DFT results

When MgTe in F-43m is calculated with SevenNet-0 (machine-learned potential), the cell volume (8 atoms) is 276.0 Å³. When Mn5P2Se2 in P-4m2 is calculated with r2SCAN, the cell volume (9 atoms) is 190.6 Å³ and the volume per atom is 21.18 Å³. When SnZrCa2O6 in P4/mmm is calculated with PBE, the cell volume is 137.1 Å³, the number of formula units Z is 1 and the volume per atom is 13.71 Å³. We ran HISS on Ti10PbSi in C2/m and found that its cell volume is 408.9 Å³, its number of atoms in the cell is 24 and its volume per atom is 17.04 Å³. When BiCa3ClBr2 in P4/mmm is calculated with SevenNet-0+D3(BJ) (machine-learned potential), the cell volume (7 atoms) is 223.9 Å³. We ran PET-OMat-S (machine-learned potential) on cubic CoSe2 in Pa-3 and found that its cell volume (Z = 4) is 201.3 Å³. When GaBiO3 in Pcca is calculated with HSE06, the cell volume is 280.4 Å³, the number of formula units Z is 4 and the volume per atom is 14.02 Å³. When B2O3 (boron oxide) in I213 is calculated with HSE06, the cell volume (Z = 12) is 2635 Å³.